DFT results

Electrons in Tl2TiF6 (space group P-3m1) was studied in HSE06 with spin–orbit coupling (remark: The electrons are so heavy that they may hop rather than move in bands, which the calculation assumes), where its 600 K Seebeck coefficient when doped to 1e+18 carriers per cubic centimeter equals -891 μV/K, its 600 K Seebeck coefficient when doped to 1e+19 carriers per cubic centimeter equals -693 μV/K, its 600 K Seebeck coefficient when doped to 1e+20 carriers per cubic centimeter equals -494 μV/K and its 600 K Seebeck coefficient when doped to 1e+21 carriers per cubic centimeter equals -295 μV/K.
Within HSE06 with spin–orbit coupling, hole carriers in C9H6O7Sr (space group P-1) is found to have a 600 K Seebeck coefficient when doped to 1e+18 carriers per cubic centimeter of 747 μV/K, a 600 K Seebeck coefficient when doped to 1e+19 carriers per cubic centimeter of 549 μV/K, a 600 K Seebeck coefficient when doped to 1e+20 carriers per cubic centimeter of 350 μV/K and a 600 K Seebeck coefficient when doped to 1e+21 carriers per cubic centimeter of 151 μV/K.
Conduction-band electrons in Zn2Sn2SbP3 (space group C2) was studied in HSE06 with spin–orbit coupling, where its 600 K Seebeck coefficient when doped to 1e+18 carriers per cubic centimeter equals -359 μV/K, its 600 K Seebeck coefficient when doped to 1e+19 carriers per cubic centimeter equals -205 μV/K and its 600 K Seebeck coefficient when doped to 1e+20 carriers per cubic centimeter equals -126 μV/K.
Within HSE06 with spin–orbit coupling, conduction-band electrons in MgNiF6 (space group R-3) (remark: The electrons are so heavy that they may hop rather than move in bands, which the calculation assumes) is found to have a 600 K Seebeck coefficient when doped to 1e+18 carriers per cubic centimeter of -861 μV/K, a 600 K Seebeck coefficient when doped to 1e+19 carriers per cubic centimeter of -663 μV/K, a 600 K Seebeck coefficient when doped to 1e+20 carriers per cubic centimeter of -464 μV/K and a 600 K Seebeck coefficient when doped to 1e+21 carriers per cubic centimeter of -266 μV/K.
Holes in Zn2InAsO6 (space group C2/c) was studied in r²SCAN with spin–orbit coupling, where its 600 K Seebeck coefficient when doped to 1e+18 carriers per cubic centimeter equals 849 μV/K, its 600 K Seebeck coefficient when doped to 1e+19 carriers per cubic centimeter equals 651 μV/K, its 600 K Seebeck coefficient when doped to 1e+20 carriers per cubic centimeter equals 453 μV/K and its 600 K Seebeck coefficient when doped to 1e+21 carriers per cubic centimeter equals 262 μV/K.
Conduction-band electrons in Lu3BC3 (space group Cmcm) was studied in r²SCAN with spin–orbit coupling (remark: The undoped crystal's own electrons and holes change the coefficient by 10 μV/K or more up to 10²¹ per cm³ at 300 K, up to 10²¹ at 600 K and up to 10²¹ at 900 K, and the second set's often at heavier doping and lower temperature too. Those values hang on the overlap, and on giving electrons and holes the same relaxation time. r2SCAN can close a real gap), where its 600 K Seebeck coefficient when doped to 1e+18 carriers per cubic centimeter equals -6 μV/K and its 600 K Seebeck coefficient when doped to 1e+20 carriers per cubic centimeter equals -7 μV/K.
Conduction-band electrons in beta-cadmium oxalate was studied in HSE06 with spin–orbit coupling, where its 600 K Seebeck coefficient when doped to 1e+18 carriers per cubic centimeter equals -816 μV/K, its 600 K Seebeck coefficient when doped to 1e+19 carriers per cubic centimeter equals -617 μV/K, its 600 K Seebeck coefficient when doped to 1e+20 carriers per cubic centimeter equals -419 μV/K and its 600 K Seebeck coefficient when doped to 1e+21 carriers per cubic centimeter equals -224 μV/K.
Within DFT-HSE06, hole carriers in HoN (holmium nitride) (space group Fm-3m) is found to have a 600 K Seebeck coefficient when doped to 1e+18 carriers per cubic centimeter of 600 μV/K, a 600 K Seebeck coefficient when doped to 1e+19 carriers per cubic centimeter of 403 μV/K, a 600 K Seebeck coefficient when doped to 1e+20 carriers per cubic centimeter of 214 μV/K and a 600 K Seebeck coefficient when doped to 1e+21 carriers per cubic centimeter of 79 μV/K.